Calculated properties

With r²SCAN, we obtain for Ta₄ReSi₃ in I4/mcm, #140 a total magnetic moment per formula unit of 0.00 μB.

Calculations on Hf₃TiNi₂ in Fd3̄m, #227 with r²SCAN yield a total magnetic moment per formula unit of 0.00 μB.

With HSE, we obtain for CrSBr in Pmmn, #59 a total magnetic moment per formula unit of 3.0 μB.

With r2SCAN+rVV10, we obtain for Mg₄Ag₃AuSb₄ in I4̄c2, #120 a total magnetic moment per formula unit of 0.00 μB.

With r2SCAN+rVV10, we obtain for NaLiBi in P6̄2m, #189 a total magnetic moment per formula unit of 0.00 μB.

Calculations on FeOCl in P2/c, #13 with revTPSS yield a total magnetic moment per formula unit of 0.00 μB.

With r²SCAN, we obtain for CuIrF₆ in C2/c, #15 a total magnetic moment per formula unit of 2.0 μB.

With r²SCAN, we obtain for KLiSn in Cmcm, #63 a total magnetic moment per formula unit of 0.00 μB.

Calculations on CsNb18V12Mo2Cr15Si8Te2 in P-6m2 with r²SCAN yield a total magnetic moment per formula unit of 0.00 μB.

Calculations on KTlCuCl₃ in Cmcm, #63 with rev-vdW-DF2 yield a total magnetic moment per formula unit of 0.00 μB.

Calculations on Ca₂Ni₄Cu₂P₅ in I4/mmm, #139 with GGA-PBE yield a total magnetic moment per formula unit of 0.00 μB.

With r²SCAN, we obtain for ErNbO₄ in I4̄m2, #119 (remark: another spin order may be lower) a total magnetic moment per formula unit of 3.0 μB.

Calculations on BaAgBiSe3 in P21/c with HSE yield a total magnetic moment per formula unit of 0.00 μB.

Calculations on Sc₄NiSb₄ in P4̄3m, #215 with r²SCAN yield a total magnetic moment per formula unit of 0.00 μB.

With r2SCAN+U, we obtain for FeTiO3F in P41 a total magnetic moment per formula unit of 0.00 μB.

Calculations on Hf₂TiCrC₄ in C2/m, #12 with HSE12s (remark: another spin order may be lower) yield a total magnetic moment per formula unit of 2.07 μB.